First-principles data

1. C4H3P3 (Pc): r2SCAN+D4 unit cell volume (Z = 2) 311.4 Å³, volume per atom 15.57 Å³
2. F6 Hg1 Na1 Rb1 (P312, no. 149): DFT (r2SCAN) unit cell volume (9 atoms) 174.2 Å³
3. Ge1 Hf2 Si1 (Pmmm, no. 47): PET-OMat-S (machine-learned potential) conventional cell volume 73.57 Å³, number of formula units Z 1
4. In1 Te2 (P-3m1, no. 164): rev-vdW-DF2 cell volume V 91.50 Å³, number of formula units Z 1, volume per atom 30.50 Å³
5. Ag1 Co4 La8 (C2/m, no. 12): DFT (r2SCAN) volume of the unit cell 765.7 Å³, number of formula units Z 2
6. Ga2 In1 O6 Sc1 (R3, no. 146): DFT-PBEsol unit-cell volume (hexagonal axes) 324.3 Å³, number of atoms in the cell 30
7. C2 La2 O1 S1 (Cm, no. 8): DFT (r2SCAN) volume of the unit cell (Z = 2) 253.3 Å³, volume per atom 21.11 Å³
8. Pd3 Si2 Sr1 (Imma, no. 74): DFT (r2SCAN) unit-cell volume (Z = 4) 420.0 Å³
9. Bi2O2Se (bismuth oxyselenide) (I4/mmm, no. 139): PET-MAD-S 1.6+D3(BJ) (machine-learned potential) unit-cell volume 182.5 Å³, number of formula units Z 2, volume per atom 18.25 Å³
10. Be1 Se1 Te1 Zn1 (R3m, no. 160): DFT-PBEsol unit cell volume (hexagonal axes) 266.6 Å³, number of atoms in the cell 12, volume per atom 22.21 Å³
11. Cr1 Rh4 (I4/mmm, no. 139): MACE-MPA-0 (machine-learned potential) volume of the conventional unit cell 138.3 Å³, number of atoms in the cell 10
12. Cd3B2Si3C2 (P-6m2): PET-MAD-S 1.6 (machine-learned potential) volume of the unit cell (10 atoms) 142.8 Å³
13. Be2 S1 Te3 Zn2 (P-4m2, no. 115): DFT-PBEsol cell volume V 181.5 Å³, number of formula units Z 1
14. As1 B2 N1 (P-4m2, no. 115): PBEsol0 volume of the conventional unit cell (Z = 1) 37.13 Å³
15. Ge1 S3 Se1 Si1 (P1, no. 1): PET-MAD-S 1.6 (machine-learned potential) unit cell volume (6 atoms) 145.8 Å³
16. IrB (iridium monoboride) (P-6m2, no. 187): r2SCAN+rVV10 unit cell volume 21.38 Å³, number of formula units Z 1, volume per atom 10.69 Å³
17. KCuTiS3 (P21/m): DFT (r2SCAN) unit cell volume (12 atoms) 248.5 Å³
18. Cu3AsS4 (I-42m): PET-MAD-S 1.6 (machine-learned potential) unit-cell volume (16 atoms) 290.6 Å³
19. NiSi (nickel monosilicide) (Pmmn, no. 59): DFT (LDA) volume of the unit cell (Z = 2) 43.85 Å³, volume per atom 10.96 Å³
20. NiPt2SnSb2 (P63/mmc): DFT (r2SCAN) unit-cell volume 232.7 Å³, number of atoms in the cell 12
21. Co2NiSn (P4/mmm): DFT (LDA) unit cell volume (4 atoms) 48.08 Å³
22. kesterite Ag2ZnSnTe4: HSE06+D3 unit cell volume 489.8 Å³, number of atoms in the cell 16
23. Ge3 Si5 (Cm, no. 8): GFN1-xTB (tight binding) conventional cell volume 380.2 Å³, number of formula units Z 2, volume per atom 23.76 Å³
24. Ga3 N5 Sn1 Zn1 (P21, no. 4): DFT (r2SCAN) cell volume (Z = 4) 486.4 Å³, volume per atom 12.16 Å³